TASK gives Ni₂Ge₃O₈ (space group C2/m) (remark: other calculations of this phase find no net moment) a total magnetic moment of 4.00 μB per formula unit.
r²SCAN+U predicts that Ag₂NiInF₈ (space group P2/m) has a net moment per formula unit of 1.00 μB.
r²SCAN+rVV10 predicts that Zn2NCl (space group Pna21) has a net magnetic moment per f.u. of 0.00 μB.
r²SCAN+rVV10 predicts that AgGeSb₂ (space group P2₁/m) has a net magnetic moment per f.u. of 0.00 μB.
HSE06 predicts that Ta₅Fe (space group C2/m) has a magnetic moment of 0.89 μB/formula unit.
r²SCAN predicts that Ga₂Al₄O₈(O₂) (space group Pnnm) has a M_tot of 0.00 μB per formula unit.
r²SCAN gives Zr3CoNiPtAl3 (space group P-6) a total magnetic moment of 0.00 μB per formula unit.
r²SCAN predicts that Nb₃Sn₂ (space group R3̄m) has a total spin moment of 0.00 μB per formula unit.